Calculations on RhRu (No. 12) with SevenNet-0 (machine-learned potential) yield a volume of the conventional unit cell (8 atoms) of 112.8 Å³.
Calculations on Ni4Pd5Pt2 (C2/m) with r2SCAN yield a unit-cell volume (Z = 2) of 300.5 Å³.
With r2SCAN, we obtain for Hf₄IrRu₃ (No. 139) a cell volume V (16 atoms) of 271.5 Å³ and a volume per atom of 16.97 Å³.
With optB86b-vdW, we obtain for BaCuFTe (No. 129) a unit cell volume of 180.6 Å³, a number of atoms in the cell of 8 and a volume per atom of 22.58 Å³.
With PBEsol, we obtain for CrCs₄Te₄ (No. 121) a unit-cell volume of 837.1 Å³ and a number of atoms in the cell of 18.
With r2SCAN, we obtain for MgPPt₅ (No. 123) a conventional cell volume of 106.3 Å³ and a number of atoms in the cell of 7.
With HSE06, we obtain for AsGeNSr₂ (No. 11) a unit cell volume of 235.7 Å³ and a number of atoms in the cell of 10.
Calculations on MnO₂Zn (No. 8) with PET-OMat-S (machine-learned potential) (remark: doubtful) yield a unit cell volume of 106.3 Å³ and a number of formula units Z of 2.
With r2SCAN, we obtain for BeGa₄GeP₈SnZn (No. 113) a cell volume V of 641.9 Å³ and a number of atoms in the cell of 32.
With HSE06, we obtain for wolframite-type gallium tantalate (No. 13) a unit cell volume of 127.1 Å³ and a number of formula units Z of 2.
Calculations on AsPTe₃ (No. 12) with vdW-DF3-opt1 yield a cell volume V of 533.1 Å³ and a number of atoms in the cell of 20.
Calculations on O₄TiV (No. 109) with PBEsol yield a unit cell volume of 240.9 Å³, a number of atoms in the cell of 24 and a volume per atom of 10.04 Å³.
Calculations on B2NAs (P3m1) with GFN1-xTB (tight binding) yield a unit cell volume of 39.04 Å³, a number of formula units Z of 1 and a volume per atom of 9.760 Å³.
With PET-OMat-S (machine-learned potential), we obtain for Al₃Cu₂Ni₂ (No. 160) a cell volume V (hexagonal axes) of 272.6 Å³ and a number of formula units Z of 3.
Calculations on BrSe₂Tl₅ (No. 140) with r²SCAN+rVV10 yield a cell volume (32 atoms) of 960.6 Å³.
With PBEsol, we obtain for PdRu₃Sc₄ (No. 65) a cell volume V (16 atoms) of 258.3 Å³.
With HSE03, we obtain for In₃Pd₂ (No. 164) a unit-cell volume (5 atoms) of 100.4 Å³ and a volume per atom of 20.08 Å³.
Calculations on Ga₂OSc₆ (No. 225) with WC yield a unit cell volume (36 atoms) of 649.0 Å³.
With r²SCAN+rVV10, we obtain for Mn₂PdRh (No. 139) a volume of the conventional unit cell (Z = 2) of 113.1 Å³.
Calculations on tetragonal Ge₃Nb₅ with CHGNet 0.3.0 (machine-learned potential) yield a unit cell volume of 546.2 Å³, a number of atoms in the cell of 32 and a volume per atom of 17.07 Å³.
With PBEsol, we obtain for Na2MgHgF6 (R3) a unit cell volume (hexagonal axes) of 821.4 Å³ and a number of formula units Z of 6.
Calculations on TaNbS (P4/nmm) with r²SCAN+rVV10 yield a unit cell volume of 204.0 Å³, a number of atoms in the cell of 12 and a volume per atom of 17.00 Å³.
With r2SCAN, we obtain for AmNi2GeP (I4mm) a unit cell volume (10 atoms) of 155.0 Å³.
With PBEsol, we obtain for CsIS2O (Cm) a cell volume of 278.0 Å³ and a number of atoms in the cell of 10.
Calculations on BaK₂O₂ (No. 164) with r²SCAN+rVV10 yield a volume of the conventional unit cell of 103.7 Å³ and a number of atoms in the cell of 5.
With rev-vdW-DF2, we obtain for Hf₄O₄S₃Te (No. 38) a unit-cell volume of 380.1 Å³ and a number of atoms in the cell of 24.
Calculations on Co₃V (No. 166) with MEAM (force field) yield a unit cell volume (hexagonal axes, 36 atoms) of 402.4 Å³.
With r2SCAN, we obtain for RaNaSF (P4/nmm) a conventional cell volume of 191.6 Å³ and a number of atoms in the cell of 8.
With SevenNet-l3i5 (machine-learned potential), we obtain for Ge₂LaPtSi (No. 107) a volume of the unit cell of 199.3 Å³ and a number of formula units Z of 2.
With r2SCAN, we obtain for CrMo₆V (No. 65) a unit cell volume (16 atoms) of 237.5 Å³.
Calculations on C₈H₁₄NO₇V (No. 2) with r²SCAN+rVV10 yield a cell volume of 553.0 Å³, a number of formula units Z of 2 and a volume per atom of 8.920 Å³.
With r²SCAN+U, we obtain for CrFe₃O₈Zn₂ (No. 166) a conventional cell volume (hexagonal axes, Z = 3) of 447.3 Å³ and a volume per atom of 10.65 Å³.